DFT results

[r2SCAN+rVV10 with HSE06 band edges] film of HfO₂(001) (Pbca) on AlF₃(011̄2): valence band step from the substrate to the film = 3.02 eV, conduction band step from the substrate to the film = -1.71 eV
[r2SCAN+rVV10 with HSE06 band edges] film of trigonal GeO₂(101̄1) on ZrGeO₄(001): valence band step from the substrate to the film = 0.164 eV
[r2SCAN+rVV10 with HSE06 band edges] film of ferroelectric orthorhombic HfO₂(100) on GeAsSe(001): valence band step from the substrate to the film = -1.85 eV, conduction band step from the substrate to the film = 1.91 eV
[r2SCAN+rVV10 with HSE06 band edges] film of KLaO₂(101̄4) on SrAl₄O₇(110): valence band step from the substrate to the film = 0.79 eV, conduction band step from the substrate to the film = 0.33 eV
[r2SCAN+rVV10 with HSE06 band edges] film of Ca₂Si(100) on B(101̄1): valence band step from the substrate to the film = 0.62 eV, conduction band step from the substrate to the film = -0.75 eV
[r2SCAN+rVV10 with HSE06 band edges] film of 4H SiC(0001)A on BP(111)B: valence band step from the substrate to the film = -1.97 eV, conduction band step from the substrate to the film = -0.775 eV
[HSE06 hybrid DFT] film of CuBr(110) on AlInAs₂(112) [zincblende (110)], fit 2 (remark: this method missed its lab check): valence band step from the substrate to the film = -0.45 eV, conduction band step from the substrate to the film = 0.32 eV
[r2SCAN+rVV10] film of AlInP₂(100) [zincblende (110)] on GaP(110) (remark: not checked against measurements): valence band step from the substrate to the film = -0.02 eV, conduction band step from the substrate to the film = 0.01 eV
[r2SCAN+rVV10 with HSE06 band edges] film of CsHgF₃(100) on KI(100): valence band step from the substrate to the film = -0.47 eV, conduction band step from the substrate to the film = -2.85 eV
[r2SCAN+rVV10 with HSE06 band edges] film of NdOCl(001) on Si(110), fit 2 (remark: 4f levels left out): valence band step from the substrate to the film = -2.68 eV, conduction band step from the substrate to the film = 2.15 eV
[r2SCAN+rVV10 with HSE06 band edges] film of InGaO₃(0001) on Si₂N₂O(100): valence band step from the substrate to the film = -1.38 eV, conduction band step from the substrate to the film = -4.73 eV
[r2SCAN+rVV10 with HSE06 band edges] film of SiC₂N₄(111) on RbYS₂(101̄4): valence band step from the substrate to the film = -1.20 eV, conduction band step from the substrate to the film = 1.14 eV
[r2SCAN+rVV10 with HSE06 band edges] P-4m2 CdZnTe2(100) [zincblende (110)] on P31c Si3N4(10-10): valence band step from the substrate to the film = 0.954 eV, conduction band step from the substrate to the film = -3.66 eV
[r2SCAN+rVV10 with HSE06 band edges] film of P(010) on SnO₂(110), fit 3: valence band step from the substrate to the film = 3.56 eV, conduction band step from the substrate to the film = 1.10 eV
[r2SCAN+rVV10 with HSE06 band edges] film of Ge₂As₂Te₅(0001) on SrO(100): valence band step from the substrate to the film = 0.714 eV, conduction band step from the substrate to the film = -3.61 eV
[HSE06 hybrid DFT] film of GaSb(110) on InAs(110), fit 2 (remark: this method missed its lab check): valence band step from the substrate to the film = 0.62 eV, conduction band step from the substrate to the film = 0.98 eV; vs experiment: the interface of GaSb with InAs: valence band offset 0.51 eV (GaSb's edge is the higher), conduction band offset 0.88 eV (in size)